Calculated properties

formula, functional, remark, vibrational entropy (300 K) [k_B per atom], zero-point energy [meV per atom]
a-Fe70P21Cr9, r2SCAN, a learned potential made the glass, 3.45, 39.4